## Ag5Br2Cl5 in P-1
r2SCAN+rVV10 results
formation energy: -0.6 eV/atom

## Rb3KCu2Sb2 in Pm
r2SCAN + spin-orbit coupling results
energy separation of the spin-split valence bands: 0.00 meV
conduction-band spin splitting: 0.00 meV
linear spin-splitting coefficient of the conduction band: 0.05 eV Å

## Zr2Se(100) surface in Pnnm, no. 58
r2SCAN results
work function: 3.8 eV

## Zr3O in P6322, no. 182
r2SCAN results
unscreened plasma frequency: 2.4 eV
rms Fermi velocity √⟨v_F²⟩: 0.22 ×10⁶ m/s
logarithmic moment ω_ln of the Eliashberg function: 17 meV
coupling-weighted RMS phonon energy: 23 meV
λ⟨(ħω)²⟩: 400 meV²
phonon energy at which the cumulative electron-phonon coupling λ(ω) reaches half its total: 18 meV

## GdSbI6 in C2, no. 5
r2SCAN+rVV10 results
single-layer ionization energy (IE): 6.49 eV
monolayer electron affinity: 4.06 eV
net magnetic moment of the monolayer: 7 μB per formula unit
monolayer thickness excluding van der Waals radii: 3.52 Å
repeat distance per layer in the bulk: 6.95 Å
shortest interatomic distance between layers: 4.24 Å

## Cu2TiO3 in Cm, no. 8
HSE06 results
theoretical direct band gap: 2.54 eV

## ordered GeS0.25Se0.75 in P21/m, no. 11, free-standing 2D crystal, 1 monolayer
r2SCAN+rVV10 results
remark: doubtful: it relaxed to a cell whose proportions differ from the given one's by over 8%
cleaving energy: 0.5 J/m2

## RuWO5 in C2/c, no. 15
PBEsol results
DOS within ~0.4 eV of E_F: 0.549 states/eV per atom

## Sr2Ge2Se5 in P21/c, Sb on Se's site, site 4e at 0.1 0.09 0.94
r2SCAN+rVV10 with HSE06 band edges results
transition level ε(+/0) measured from the VBM: 1.15 eV
transition level ε(+/0) measured down from the CBM: 1.00 eV
transition level ε(0/-) measured from the VBM: 1.20 eV
transition level ε(0/-) measured down from the CBM: 0.95 eV

## CmMnPO in P4/nmm, no. 129
r2SCAN results
energy above hull (E_hull): 0.0 meV atom⁻¹
atomisation energy per atom: 5.40 eV/atom
crystal density: 8.58 g/cm³
net magnetic moment: 0.00 μB per formula unit
formation enthalpy with spin-orbit coupling: -2.075 eV/atom

## CaMgF4 in C2/c, at 300 K
r2SCAN results
κ_L ∥ a (within one 100 nm grain): 4.1 W/m-K
b-axis lattice thermal conductivity of a single 100 nm grain: 2.9 W/m-K
lattice thermal conductivity along the c axis within a single 100 nm grain: 4.0 W/m-K

## Mg6Se2TeS3 in P1, no. 1
PBEsol+D3(BJ) results
remark: doubtful: it includes the strain energy of another functional's geometry
formation energy: -1.3 eV/atom

## BaSrFeWO6 in Cm, no. 8
r2SCAN+U results
net magnetic moment μ: 0.0 Bohr magnetons per atom

## Si3N4/InAs
r2SCAN with hybrid band edges results
remark: a learned potential made the glass; this method failed its lab check
conduction band offset E_c(Si3N4) − E_c(InAs): 3.179 eV
valence band offset E_v(InAs) − E_v(Si3N4): 1.24 eV

## CaPtSn in Pnma, no. 62
r2SCAN results
crystal density: 8.75 g/cm³
decomposition energy ΔE_d (compound minus competing phases): -81 meV atom⁻¹
atomisation energy per atom: 4.68 eV/atom
density of states at the Fermi level: 0.38 per eV per atom

## K3Na2F6 in C2/m, no. 12
HSE06 results
largest magnitude of the magnetisation integrated over one F-centred atomic sphere: 0.23 μB

## Cu2ZnSiTeSe3 in Cm, no. 8, electron carriers
r2SCAN + spin-orbit coupling results
remark: The undoped crystal's own electrons and holes change the coefficient by 10 μV/K or more up to 10¹⁸ per cm³ at 900 K, and the second set's often at heavier doping and lower temperature too. Those values hang on the gap, and on giving electrons and holes the same relaxation time. r2SCAN usually makes a gap too narrow. HSE06 gives these bands a gap of 1.27 eV
Seebeck coefficient α for a doping density of 1e+18/cm³ at 300 K: -255 μV K⁻¹
Seebeck coefficient α for a doping density of 1e+19/cm³ at 300 K: -126 μV K⁻¹
Seebeck coefficient α for a doping density of 1e+20/cm³ at 300 K: -51 μV K⁻¹

## antifluorite Na2O(111)/orthorhombic SrGd2O4(100) interface, coincidence cell 2
r2SCAN+rVV10 with HSE06 band edges results
remark: 4f levels left out
valence band offset E_v(Na2O) − E_v(SrGd2O4): -0.280 eV
conduction band offset E_c(Na2O) − E_c(SrGd2O4): -1.78 eV

## a-Se87Si13
r2SCAN+rVV10 results
remark: a learned potential made the glass
mass per unit volume: 3.901 g/cm³
Young's modulus of elasticity: 11.890 GPa
average atomic coordination: 2.260
bond length averaged over all bonds: 2.326 Å
energy of formation: -0.106 eV/atom

## K3Bi3TeS2Se3 in Cm, no. 8
PET-MAD-S 1.6 (machine-learned potential) results
formation energy: -0.9 eV/atom

## C8H6O4 in P-1, no. 2, P = 1 GPa
r2SCAN+D3(BJ) results
theoretical band gap: 2.8 eV

## BaNi3Cu2 in P6/mmm, no. 191
r2SCAN results
Curie point: 56 K
mean-field transition temperature T_MF: 70 K
asymptotic Curie temperature: 70 K
magnon bandwidth W: 256 meV

## a-N39Si61 (2.290 g/cc)
r2SCAN+rVV10 results
remark: a learned potential made the glass
Young's modulus of elasticity: 137 GPa
average atomic coordination: 3.50
bond length averaged over all bonds: 1.977 Å
energy of formation: -0.538 eV/atom
pressure: -5.1 GPa

## CsCO2N6 in P21/c
r2SCAN results
Pugh's ratio B/G: 3.05
v_l: 2.65 km/s
transverse elastic wave velocity v_t: 1.26 km/s
Debye sound velocity v_D: 1.42 km/s
T_D: 169 K
lower limit of lattice thermal conductivity: 0.46 W/m-K

## MgHgCd2Se4 in I-42m, no. 121
r2SCAN+rVV10 results
r.m.s. amplitude of thermal vibration of Mg along the c-axis at T = 298 K: 0.134 Å
square root of the mean-square displacement (MSD) of Mg along an axis normal to c at 298 K: 0.135 Å
r.m.s. amplitude of thermal vibration of Hg along the c-axis at T = 298 K: 0.176 Å
square root of the mean-square displacement (MSD) of Hg along an axis normal to c at 298 K: 0.179 Å
r.m.s. amplitude of thermal vibration of Cd along the c-axis at T = 298 K: 0.148 Å
square root of the mean-square displacement (MSD) of Cd along an axis normal to c at 298 K: 0.149 Å

## manganese metatitanate in Cmcm, no. 63
r2SCAN+U results
Mn-site V_zz: -3.24 ×10²¹ V/m²
η of the EFG at Mn: 0.31
Mn quadrupolar coupling constant C_Q (absolute value): 25.8 MHz
frequency of the uppermost Mn NQR line: 7.60 MHz
Ti-site V_zz: -1.56 ×10²¹ V/m²
η of the EFG at Ti: 0.54

## K(110) on TiO2-ended SrTiO3(001) (cubic perovskite structure)
r2SCAN+rVV10 results
remark: this method failed a lab check: a work of adhesion's change between two substrates
interfacial cleavage energy: 1.11 J/m2
effective work of adhesion min(W_sep, 2γ_metal): 0.26 J/m2
contact angle (CA): 0 °

## CuP15 in P-1, no. 2
r2SCAN+rVV10 results
C44: 27.8 GPa
C55: 16.0 GPa
C66: 43.3 GPa
C14: -2.4 GPa
C15: -13.1 GPa
C16: 19.6 GPa

## WNi in Pmma, no. 51
r2SCAN results
remark: without LO-TO splitting
highest optical phonon frequency at Γ: 253 1/cm

## KNaTaNbO6 in Pmmm
PBEsol results
theoretical band gap: 1.9 eV

## beta-GaS in P63/mmc
r2SCAN results
crystal density: 3.74 g/cm³
decomposition energy ΔE_d (compound minus competing phases): -94 meV atom⁻¹
atomisation energy per atom: 3.67 eV/atom
lab value: density = 3.86 g/cm³ (hexagonal (lamellar))

## CsKRb2Br4F4 in Amm2, no. 38
r2SCAN results
electron band mass: 1.41 m₀